Formula, Symmetry, Functional, Result
Al₆Ta₃W₂, "Cmmm, No. 65", PET-OMAD-S (machine-learned potential), volume of the conventional unit cell 345.4 Å³; number of atoms in the cell 22
MnNa₃Se₆Ti₂, "P-1, No. 2", r2SCAN, volume of the conventional unit cell (Z = 1) 259.3 Å³
Co₃PtRu₂Si₃, "Amm2, No. 38", PET-OMat-S (machine-learned potential), volume of the conventional unit cell (18 atoms) 237.0 Å³
NiNb2O6, P42/mnm, r2SCAN+rVV10, volume of the conventional unit cell (Z = 2) 201.1 Å³; volume per atom 11.17 Å³
VWNi2, R-3m, r2SCAN, volume of the conventional unit cell (hexagonal axes) 1917 Å³; number of atoms in the cell 156
NbS₂Se₂Sn, "P3m1, No. 156", PBE+D3(BJ), volume of the conventional unit cell (Z = 2) 254.1 Å³; volume per atom 21.17 Å³
As₂BaSn₂, "R-3m, No. 166", r2SCAN+rVV10, "volume of the conventional unit cell (hexagonal axes, 15 atoms) 438.2 Å³"
Al₃La, "Pm-3m, No. 221", optB86b-vdW, volume of the conventional unit cell (Z = 1) 87.64 Å³
S₄Ta₃, "P-3m1, No. 164", r2SCAN+rVV10, volume of the conventional unit cell (7 atoms) 118.4 Å³; volume per atom 16.92 Å³
AlGaO₃, "Cm, No. 8", LDA, volume of the conventional unit cell (Z = 4) 194.6 Å³
Ba3In(BO3)3, R-3, HSE06, volume of the conventional unit cell (hexagonal axes) 1332 Å³; number of atoms in the cell 96
Ba₃MgTe₄, "Pm-3m, No. 221", PBEsol, volume of the conventional unit cell 312.1 Å³; number of atoms in the cell 8